Computed values

Crystal; Space group; Case; observed; Functional; Result
CsLiMnS2; I-4m2, no. 119; -; -; DFT-r2SCAN; mean spins with what they induce (Mn) 4.84 μB
CuGaTe2; I4/mcm; -; CuGaTe2 (I-42d): formation enthalpy = -0.4358 eV/atom; PET-MAD-S 1.6 (machine-learned potential); energy of formation 0.10 eV per atom
Ta4CuPtAl4; Amm2, no. 38; -; -; DFT-PBEsol; volume 15.6 Å³ per atom
Gd3AlO6; Cmc21, no. 36; -; -; DFT-HSE06; calculated band gap 5.81 eV
Nb2Si2O8(SO4); Cc, no. 9; -; -; DFT-r2SCAN; bulk modulus 75 GPa
Sc2ZrAgCu2Al3; Amm2, no. 38; -; -; PET-OMat-S (machine-learned potential); "shear modulus (Hill average) 48.25 GPa; Young's modulus (Hill average) 124.2 GPa; Poisson's ratio (Hill average) 0.287; longitudinal speed of sound in a polycrystal 5.561 km/s; transverse speed of sound in a polycrystal 3.039 km/s; elastic Debye temperature 388.2 K"
MgRh3In2; P4/mmm, no. 123; -; -; DFT-r2SCAN; "colour CIELAB (L*) 78; colour CIELAB (a*) 0.00; colour CIELAB (b*) 3; colour CIELAB (C*) 3"
K2MnCl4; P21/c; -; -; r2SCAN+U+rVV10; "field gradient Vzz (Mn) 1.19 ×10²¹ V/m²; field gradient's asymmetry (Mn) 0.52; quadrupole coupling size (Mn) 9.46 MHz; highest NQR line (Mn) 2.71 MHz"
Li3Sr3La5O12; Pm; -; -; DFT-HSE06; calculated band gap 4.29 eV
LaPdAg2; Cmcm, no. 63; -; -; DFT-r2SCAN; "plasma energy 3.7 eV; root mean square Fermi speed 0.53 ×10⁶ m/s; states of both spins at Fermi level 0.39 per eV per atom; electron phonon coupling lambda 0.29; transport electron phonon coupling 0.29; phonon energy below which half of the transport coupling lies 9.0 meV"
two-layer TaPtTe5; -; -; -; r2SCAN+rVV10; "normal stiffness 51.7 GPa/nm; shear stiffness 10.0 GPa/nm; gap between the layers' outermost nuclei 2.361 Å"
zirconium dibromide; P-1, no. 2; -; -; r2SCAN+rVV10 shifted to the HSE06 gap; "calculated onset above band gap 0.07 eV; onset of direct absorption at 10 per μm 1.19 eV; direct absorption at 589 nm 4.3 per μm; efficiency of an ideal solar cell 0.5 μm thick by direct absorption 30.0 %"
RbCmSe4; P4/nbm; -; -; r2SCAN+rVV10; volume 28.4 Å³ per atom
SrCa3(CO3)4; R32; -; -; DFT-HSE06; calculated band gap 6.85 eV
Hf2NbGa; Cmcm, no. 63; in the Hf2NbAl lattice; -; HISS; density of states within about 0.2 eV of the Fermi level 0.627 states/eV per atom
Tl3ScPu2Se6; C2/m, no. 12; -; -; DFT-HSE06; calculated least direct gap 1.92 eV